Calculated properties

monoclinic C6H6NNaO3S [P2_1/c] by r²SCAN+rVV10 → average Bader charge of Na 0.90 e, average Bader charge of C 0.02 e, average Bader charge of O -1.43 e, average Bader charge of N -1.27 e, average Bader charge of H 0.19 e, average Bader charge of S 3.39 e
LaBi2O6 [P-31m] by r²SCAN → average Bader charge of La 2.27 e, average Bader charge of Bi 2.40 e, average Bader charge of O -1.18 e
natisite-type Li2TiSiO5 by r²SCAN → average Bader charge of Li 0.91 e, average Bader charge of Ti 2.30 e, average Bader charge of Si 3.32 e, average Bader charge of O -1.49 e
Mg5GeBr12 [C2/m] by r²SCAN+rVV10 → average Bader charge of Mg 1.71 e, average Bader charge of Ge 1.00 e, average Bader charge of Br -0.80 e
triclinic C16H36Cu2F12N6O4P2 [P-1] by r²SCAN+rVV10 → average Bader charge of F -0.83 e
tetragonal AlPSe4 [P-42c] by r²SCAN+rVV10 → average Bader charge of Al 2.23 e, average Bader charge of P 0.48 e, average Bader charge of Se -0.68 e
orthorhombic La6RhPd5 [Immm] by r²SCAN → average Bader charge of La 1.37 e, average Bader charge of Rh -1.59 e, average Bader charge of Pd -1.33 e
NbFePt3 [C2/c] by r²SCAN → average Bader charge of Nb 1.56 e, average Bader charge of Fe 0.65 e, average Bader charge of Pt -0.74 e
tetragonal Pd9Cu2Ag [P4/mmm] by r²SCAN → average Bader charge of Pd -0.09 e, average Bader charge of Cu 0.32 e, average Bader charge of Ag 0.16 e
Pr2NiCoO6 [R-3] by r²SCAN+U → average Bader charge of Pr 2.22 e, average Bader charge of Ni 1.36 e, average Bader charge of Co 1.65 e, average Bader charge of O -1.24 e
trigonal Sc2Ni6Al [P-3m1] by r²SCAN → average Bader charge of Sc 1.60 e, average Bader charge of Ni -0.82 e, average Bader charge of Al 1.70 e
rhombohedral Y2V2Co15 [R-3m] by r²SCAN → average Bader charge of Y 1.67 e, average Bader charge of V 0.86 e, average Bader charge of Co -0.34 e
orthorhombic ZrNiAl2 [Cmcm] by r²SCAN → average Bader charge of Zr 1.37 e, average Bader charge of Ni -3.13 e, average Bader charge of Al 0.88 e
orthorhombic WNi6Pt5 [Immm] by r²SCAN → average Bader charge of W 1.12 e, average Bader charge of Ni 0.25 e, average Bader charge of Pt -0.52 e
orthorhombic Ca3Mg2Pt3In [Amm2] by r²SCAN → average Bader charge of Ca 1.37 e, average Bader charge of Mg 1.44 e, average Bader charge of Pt -2.37 e, average Bader charge of In 0.10 e
monoclinic Na3Y2USe6 [C2/m] by r²SCAN+rVV10 → average Bader charge of Na 0.86 e, average Bader charge of Y 1.96 e, average Bader charge of U 1.84 e, average Bader charge of Se -1.39 e
trigonal BiTiGeO6 [P-31c] by r²SCAN → average Bader charge of Bi 2.30 e, average Bader charge of Ti 2.35 e, average Bader charge of Ge 2.56 e, average Bader charge of O -1.20 e
tetragonal NbWPt14 [P4/mmm] by r²SCAN → average Bader charge of Nb 1.76 e, average Bader charge of W 1.48 e, average Bader charge of Pt -0.23 e
Rb2PuI4Br2 [C2/m] by r²SCAN+U → average Bader charge of Rb 0.87 e, average Bader charge of Pu 1.94 e, average Bader charge of I -0.60 e, average Bader charge of Br -0.65 e
tetragonal Pt6AuAl [P4/mmm] by r²SCAN → average Bader charge of Pt -0.38 e, average Bader charge of Au 0.03 e, average Bader charge of Al 2.25 e
cubic NbVWMo [F-43m] by r²SCAN → average Bader charge of Nb 0.52 e, average Bader charge of V 0.61 e, average Bader charge of W -0.74 e, average Bader charge of Mo -0.39 e
monoclinic La3CoBi [Pm] by r²SCAN+rVV10 → average Bader charge of La 1.02 e, average Bader charge of Co -1.36 e, average Bader charge of Bi -1.71 e
hexagonal Sc4As3Te [P6_3/mmc] by r²SCAN → average Bader charge of Sc 1.64 e, average Bader charge of As -1.76 e, average Bader charge of Te -1.30 e
MgAl2O4 spinel [Fd-3m] by r²SCAN → average Bader charge of Mg 1.74 e, average Bader charge of Al 2.59 e, average Bader charge of O -1.73 e
triclinic C11H9Br3Cu2N2O2 [P-1] by r²SCAN+rVV10 → average Bader charge of N -1.32 e, average Bader charge of H 0.16 e, average Bader charge of Cu 0.98 e, average Bader charge of C 0.29 e, average Bader charge of O -1.14 e, average Bader charge of Br -0.54 e
trigonal TlDyCdCl6 [P-31c] by r²SCAN+rVV10 → average Bader charge of Tl 0.80 e, average Bader charge of Dy 2.13 e, average Bader charge of Cd 1.23 e, average Bader charge of Cl -0.69 e
triclinic CsCeHg2Br8 [P-1] by r²SCAN+rVV10 → average Bader charge of Cs 0.87 e, average Bader charge of Ce 1.97 e, average Bader charge of Hg 0.72 e, average Bader charge of Br -0.53 e
RbTl2CdCl5 [Immm] by r²SCAN+rVV10 → average Bader charge of Rb 0.89 e, average Bader charge of Tl 0.75 e, average Bader charge of Cd 1.21 e, average Bader charge of Cl -0.72 e
monoclinic Tl2Sc2ZrSe6 [C2/m] by r²SCAN+rVV10 → average Bader charge of Tl 0.62 e, average Bader charge of Sc 1.79 e, average Bader charge of Zr 2.06 e, average Bader charge of Se -1.15 e
FrLiCO3 [P21/c] by r²SCAN → average Bader charge of Fr 0.91 e, average Bader charge of Li 0.90 e, average Bader charge of C 2.31 e, average Bader charge of O -1.37 e
Ag2PdF8 [C2/m] by r²SCAN → average Bader charge of Ag 1.33 e, average Bader charge of Pd 1.89 e, average Bader charge of F -0.57 e
Y2RhPt [P4/mmm] by r²SCAN → average Bader charge of Y 1.68 e, average Bader charge of Rh -1.63 e, average Bader charge of Pt -1.74 e